{"compound": "Ru2MnNb", "space_group": "P4/mmm, no. 123", "method": "r2SCAN", "number of electrons in occupied 4d states per Nb atom": 4.0, "occupied Nb 4d band centre relative to E_F [eV]": -3.24, "number of electrons in occupied 3d states per Mn atom": 5.5, "occupied Mn 3d band centre relative to E_F [eV]": -2.86, "number of electrons in occupied 4d states per Ru atom": 7.4, "occupied Ru 4d band centre relative to E_F [eV]": -2.70}
{"compound": "Sr8P5F", "space_group": "I-4, no. 82", "method": "r²SCAN+rVV10", "number of electrons in occupied 3p states per P atom": 4.9, "normalized first moment of the occupied P 3p projected density of states about the VBM [eV]": -1.14, "number of electrons in occupied 2p states per F atom": 5.8, "normalized first moment of the occupied F 2p projected density of states about the VBM [eV]": -5.49}
{"compound": "Ru3CeSi2", "space_group": "P6/mmm, no. 191", "method": "r2SCAN", "number of electrons in occupied 3p states per Si atom": 2.5, "occupied Si 3p band centre relative to E_F [eV]": -3.93}
{"compound": "PtPd2MgB", "space_group": "P4/mmm, no. 123", "method": "r2SCAN", "number of electrons in occupied 4d states per Pd atom": 9.3, "occupied Pd 4d band centre relative to E_F [eV]": -3.57, "number of electrons in occupied 5d states per Pt atom": 9.0, "occupied Pt 5d band centre relative to E_F [eV]": -3.93, "number of electrons in occupied 2p states per B atom": 2.6, "occupied B 2p band centre relative to E_F [eV]": -5.27}
{"compound": "PtYGe", "space_group": "P-6m2, no. 187", "method": "r2SCAN", "number of electrons in occupied 4p states per Ge atom": 3.0, "occupied Ge 4p band centre relative to E_F [eV]": -3.18}
{"compound": "GaEr3S6", "space_group": "Cmc2_1, no. 36", "method": "r2SCAN", "number of electrons in occupied 5d states per Er atom": 1.8, "number of electrons in occupied 4s states per Ga atom": 0.9, "normalized first moment of the occupied Ga 4s projected density of states about the VBM [eV]": -7.67, "number of electrons in occupied 4p states per Ga atom": 1.7, "number of electrons in occupied 3p states per S atom": 4.7, "normalized first moment of the occupied S 3p projected density of states about the VBM [eV]": -2.11}
{"compound": "PdSrBr4", "space_group": "I-4m2, no. 119", "method": "r²SCAN+rVV10", "number of electrons in occupied 4d states per Pd atom": 8.9, "normalized first moment of the occupied Pd 4d projected density of states about the VBM [eV]": -1.74, "number of electrons in occupied 4p states per Br atom": 5.5, "normalized first moment of the occupied Br 4p projected density of states about the VBM [eV]": -2.23}
{"compound": "TaMoGa", "space_group": "I4mm", "method": "r2SCAN", "number of electrons in occupied 4p states per Ga atom": 2.3, "occupied Ga 4p band centre relative to E_F [eV]": -3.23}
{"compound": "Rb3TeO3F3", "space_group": "R3, no. 146", "method": "r2SCAN", "number of electrons in occupied 4p states per Rb atom": 6.0, "normalized first moment of the occupied Rb 4p projected density of states about the VBM [eV]": -8.76, "number of electrons in occupied 5s states per Te atom": 0.7, "normalized first moment of the occupied Te 5s projected density of states about the VBM [eV]": -8.82, "number of electrons in occupied 5p states per Te atom": 1.2, "normalized first moment of the occupied Te 5p projected density of states about the VBM [eV]": -4.52}
{"compound": "CuMnHfSe4", "space_group": "Imma", "method": "r2SCAN", "number of electrons in occupied 3d states per Cu atom": 9.7, "occupied Cu 3d band centre relative to E_F [eV]": -2.11, "number of electrons in occupied 3d states per Mn atom": 5.3, "occupied Mn 3d band centre relative to E_F [eV]": -3.42, "number of electrons in occupied 5d states per Hf atom": 2.6, "number of electrons in occupied 4p states per Se atom": 4.7}
{"compound": "C8H8CoN4O2S2", "space_group": "P2_1/c, no. 14", "method": "r²SCAN+rVV10", "number of electrons in occupied 2p states per N atom": 3.0, "normalized first moment of the occupied N 2p projected density of states about the VBM [eV]": -5.68, "number of electrons in occupied 1s states per H atom": 0.6, "normalized first moment of the occupied H 1s projected density of states about the VBM [eV]": -6.27, "number of electrons in occupied 3p states per S atom": 4.3, "normalized first moment of the occupied S 3p projected density of states about the VBM [eV]": -2.80}
{"compound": "Hf4FeSi", "space_group": "P4/mcc", "method": "r2SCAN", "number of electrons in occupied 5d states per Hf atom": 3.1, "occupied Hf 5d band centre relative to E_F [eV]": -1.72, "number of electrons in occupied 3d states per Fe atom": 6.8, "occupied Fe 3d band centre relative to E_F [eV]": -2.33, "number of electrons in occupied 3p states per Si atom": 3.0, "occupied Si 3p band centre relative to E_F [eV]": -3.33}
{"compound": "Sn2Ti6N", "space_group": "P-3m1, no. 164", "method": "r2SCAN", "number of electrons in occupied 3d states per Ti atom": 2.9, "occupied Ti 3d band centre relative to E_F [eV]": -1.53, "number of electrons in occupied 5s states per Sn atom": 1.4, "occupied Sn 5s band centre relative to E_F [eV]": -8.37, "number of electrons in occupied 5p states per Sn atom": 3.3, "occupied Sn 5p band centre relative to E_F [eV]": -3.09}
{"compound": "Y4S3", "space_group": "R-3m, no. 166", "method": "r²SCAN+rVV10", "number of electrons in occupied 4d states per Y atom": 2.2, "number of electrons in occupied 3p states per S atom": 4.6, "occupied S 3p band centre relative to E_F [eV]": -5.49}
{"compound": "LuTe3", "space_group": "Cmcm, no. 63", "method": "r²SCAN+rVV10", "number of electrons in occupied 5d states per Lu atom": 2.1, "number of electrons in occupied 4f states per Lu atom": 14, "occupied Lu 4f band centre relative to E_F [eV]": -5.40, "number of electrons in occupied 5s states per Te atom": 1.8, "occupied Te 5s band centre relative to E_F [eV]": -11.28, "number of electrons in occupied 5p states per Te atom": 4.2}
{"compound": "PbAtBr2", "space_group": "C2/m, no. 12", "method": "r²SCAN+rVV10", "number of electrons in occupied 6s states per Pb atom": 2.0, "normalized first moment of the occupied Pb 6s projected density of states about the VBM [eV]": -7.25, "number of electrons in occupied 6p states per Pb atom": 1.4, "number of electrons in occupied 6p states per At atom": 4.9, "normalized first moment of the occupied At 6p projected density of states about the VBM [eV]": -1.88, "number of electrons in occupied 4p states per Br atom": 5.4}